{"formula": "Hf2Ni21B6", "sg": "Fm-3m", "xc": "DFT-r2SCAN", "Re εr at 633 nm wavelength": -0.79, "imaginary part of the relative permittivity at 633 nm": 20}
{"formula": "Ca8Ir2Ag", "sg": "Cm", "xc": "DFT-r2SCAN", "electric field gradient Vzz at Ag [×10²¹ V/m²]": -6.28, "EFG asymmetry parameter η at the Ag site": 0.60}
{"formula": "L12 TiCo3", "case": "Ti 2p core level, reference: titanium, in space group 194", "xc": "DFT-r2SCAN", "Fermi-referenced EB [eV]": 453.83, "XPS chemical shift [eV]": 0.03, "ΔBE (initial-state contribution) [eV]": -0.11, "final-state contribution to the core-level shift [eV]": 0.14}
{"formula": "hexagonal Y2O2S", "case": "O vacancy", "xc": "DD-RSH-CAM", "transition level ε(2-/1-) measured from the VBM [eV]": 4.60, "transition level ε(2-/1-) measured down from the CBM [eV]": 0.28}
{"formula": "TlBr", "sg": "Cmcm", "case": "holes", "xc": "r2SCAN + spin-orbit coupling", "thermopower S with 1e+18 carriers/cm³ at 300 K [μV K⁻¹]": 463, "thermopower S with 1e+19 carriers/cm³ at 300 K [μV K⁻¹]": 270, "thermopower S with 1e+20 carriers/cm³ at 300 K [μV K⁻¹]": 105, "thermopower S with 1e+21 carriers/cm³ at 300 K [μV K⁻¹]": 46}
{"formula": "monoclinic Ba5PdIn4P8", "sg": "No. 5", "xc": "a learned potential, on a structure that the potential relaxed and DFT didn't", "V_MLIP (MLIP-relaxed geometry, not DFT-relaxed) [Å^3/atom]": 27.61, "energy of formation ΔEf from a machine-learned interatomic potential at the geometry optimized with that potential rather than DFT [eV atom⁻¹]": -0.758, "energy relative to competing phases from a machine-learning potential, on a geometry optimized with the potential but not with DFT [meV/atom]": 145}
{"formula": "monoclinic ZnB2O4", "sg": "No. 15", "xc": "DFT-r2SCAN", "stiffness coefficient c46 [GPa]": -47.2}
{"formula": "monoclinic CuFe3(PO4)4", "sg": "No. 6", "xc": "r2SCAN+U", "Curie temperature [K]": 217, "mean-field transition temperature TMF [K]": 449, "paramagnetic Curie temperature θp [K]": -300, "spin-wave bandwidth [meV]": 131, "Dsw [meV Å²]": 397, "exchange stiffness parameter [pJ/m]": 1.8}
{"formula": "rhombohedral Pb3HgSe2Te2", "sg": "No. 166", "xc": "DFT-HSE06", "volume [Å^3/atom]": 30.2}
{"formula": "monoclinic Pb2CdO2Cl2", "sg": "No. 12", "xc": "r2SCAN+rVV10", "theoretical monolayer band gap [eV]": 3.65, "theoretical monolayer band gap with spin-orbit coupling [eV]": 3.40}
{"formula": "triclinic C10H21ClCuN3Si", "sg": "No. 2", "xc": "r2SCAN+rVV10", "shortest H–C bond length [Å]": 1.09, "shortest N–C bond length [Å]": 1.33, "shortest N–Si bond length [Å]": 1.78, "shortest N–Cu bond length [Å]": 1.85, "shortest Cu–Cl bond length [Å]": 2.09}
{"formula": "orthorhombic Zr2AuGa", "sg": "No. 65", "xc": "PET-OMat-S (machine-learned potential)", "remark": "without LO-TO splitting", "maximum zone-center phonon frequency (no LO-TO splitting) [cm^-1]": 220}